First-principles data

Compound & Space group & System & Method & Remark & Result \\
\hline
AgPSe4 & C2/c & - & r2SCAN+rVV10 & - & shortest P–Se bond length 2.14 Å; shortest Ag–Se bond length 2.63 Å \\
Ca5Al2Sb & I4/mcm & - & r2SCAN & - & total spin magnetic moment with spin-orbit coupling 1.84 μB per formula unit \\
B20 CoSi & P213 & dilute Ni solute & r2SCAN & it replaces Co & E$_{sol}$ at the solubility limit -0.11 eV; solute misfit volume 0.7 Å³ per solute atom \\
CuAgNi2Al2 & Amm2 & - & MACE-MPA-0 (machine-learned potential) & doubtful: it relaxed to a cell whose proportions differ from the given one's by over 8% & bulk modulus K 135 GPa \\
NiPdP & P$\bar{6}$2m & - & r2SCAN & the crystal is unstable & reaction energy for release of solid Ni 0.40 eV per Ni atom \\
Sc3Ir2Cu & Cmmm & - & r2SCAN & - & calculated E$_{gap}$ 0.0 eV \\
Ag2In2STe3 & C2 & at 1.5 GPa & HSE06 & - & calculated E$_{gap}$ 1.1 eV \\
a-Al$_{0.5}$Ta$_{0.5}$O$_{1.45}$N$_{0.36}$/InP & - & - & dielectric-dependent PBE0 & a learned potential made the glass; this method failed its lab check & calculated forbidden gap width of the dielectric 4.769 eV \\
Ag$_2$InSnS$_4$ & Pmn2$_1$ & - & r2SCAN+rVV10 & - & mean Bader effective charge Q$_B$ of Ag 0.42 e; mean Bader effective charge Q$_B$ of In 1.29 e; mean Bader effective charge Q$_B$ of Sn 1.32 e; mean Bader effective charge Q$_B$ of S -0.86 e \\
δ-Pd$_2$Al$_3$ & P$\bar{3}$m1 & arsenic substitutional on aluminum (11-fold site), 1 in every 27 substituted & optB86b-vdW & - & average DOS within approximately ±0.4 eV of the Fermi level 0.253 states/eV per atom \\
MgZn$_2$Te$_3$ & Cmc2$_1$ & - & MACE-MPA-0 (machine-learned potential) & - & lowest optical phonon frequency at Γ (imaginary shown as negative) 40.67 cm^-1 \\
BaMnS$_2$ & Cmcm & temperature: 300 K & r2SCAN+rVV10 & - & frequency at 50% cumulative lattice thermal conductivity for 100 nm grains 72 cm^-1; frequency at 90% cumulative lattice thermal conductivity for 100 nm grains 187 cm^-1 \\
MnTi(PO$_4$)$_2$ & P2$_1$/m & - & r2SCAN+U & - & average on-site harmonic force constant for manganese 151 N/m; average on-site harmonic force constant for titanium 396 N/m; average on-site harmonic force constant for phosphorus 986 N/m; average on-site harmonic force constant for oxygen 345 N/m \\
Mg(0001)/TiN(110) & - & - & r2SCAN+rVV10 & - & work of separation W$_{sep}$ 2.23 J/m2; work of adhesion (limited to the metal's work of cohesion) 1.33 J/m2; Young's contact angle 0 deg; metal–substrate distance 1.91 Å \\
B1 SrSe & - & conduction electrons & HSE06+SOC & - & max. power factor/τ (T = 300 K) 10 ×10¹⁰ W/(m K² s); max. power factor/τ (T = 600 K) 28 ×10¹⁰ W/(m K² s); max. power factor/τ (T = 900 K) 50 ×10¹⁰ W/(m K² s) \\
HgAlInSe$_4$ & I$\bar{4}$ & - & LDA & - & electron effective mass 0.10 m₀ \\